Calculated properties

## Ga3Mo on amorphous Al2O3
r2SCAN results
remark: a learned potential made the glass
work function of the parted electrode: 4.302 eV
unrelaxed work of separation: 0.677 J/m²

## largely disordered Ni3Zr on amorphous ZrO2 with 2 O/nm² between them
r2SCAN results
remark: a learned potential made the glass
work function of the parted electrode: 3.968 eV
unrelaxed work of separation: 3.928 J/m²

## crystalline W3TiN4 electrode on a-Al2O3
r2SCAN results
remark: a learned potential made the glass
work function of the parted electrode: 4.889 eV
unrelaxed work of separation: 1.342 J/m²

## Sb3Ta electrode on a-HfO2
r2SCAN results
remark: a learned potential made the glass
work function of the parted electrode: 4.45 eV
unrelaxed work of separation: 0.386 J/m²

## crystalline W3HfN4 electrode on a-Al2O3, with 2 interfacial O atoms per nm²
r2SCAN results
remark: a learned potential made the glass
work function of the parted electrode: 5.487 eV
unrelaxed work of separation: 1.747 J/m²

## crystalline HfTiC2 on amorphous HfSiO4 with 2 O/nm² between them
r2SCAN results
remark: a learned potential made the glass
work function of the parted electrode: 4.527 eV
unrelaxed work of separation: 2.531 J/m²

## PdTa electrode on a-HfO2
r2SCAN results
remark: a learned potential made the glass
work function of the parted electrode: 4.174 eV
unrelaxed work of separation: 2.438 J/m²

## In3Tc electrode on a-HfO2
r2SCAN results
remark: a learned potential made the glass
work function of the parted electrode: 4.103 eV
unrelaxed work of separation: 0.519 J/m²